{"formula": "Al12Pt6Ca", "sg": "No. 166", "xc": "r2SCAN", "volume of the conventional unit cell (hexagonal axes) [Å³]": 968.4, "number of atoms in the cell": 57}
{"formula": "InPtCoTi", "sg": "No. 216", "xc": "r2SCAN", "volume of the conventional unit cell (Z = 4) [Å³]": 249.0}
{"formula": "NaSr2O2I", "sg": "No. 166", "xc": "PBEsol", "volume of the conventional unit cell (hexagonal axes) [Å³]": 447.3, "number of atoms in the cell": 18}
{"formula": "La2Ag8Sn2O11", "sg": "P1", "xc": "r2SCAN+rVV10", "volume of the conventional unit cell (46 atoms) [Å³]": 698.7}
{"formula": "Al2Li2SiS6", "sg": "No. 9", "xc": "SevenNet-0 (machine-learned potential)", "volume of the conventional unit cell [Å³]": 941.2, "number of formula units Z": 4}
{"formula": "Sn2Ni3Cu2", "sg": "No. 8", "xc": "PBEsol", "volume of the conventional unit cell (14 atoms) [Å³]": 207.8}
{"formula": "HfNiKF7", "sg": "No. 63", "xc": "PBE+U", "volume of the conventional unit cell [Å³]": 580.0, "number of formula units Z": 4, "volume per atom [Å³]": 14.50}
{"formula": "chalcopyrite ZnSiAs2", "xc": "r2SCAN", "volume of the conventional unit cell [Å³]": 343.4, "number of atoms in the cell": 16}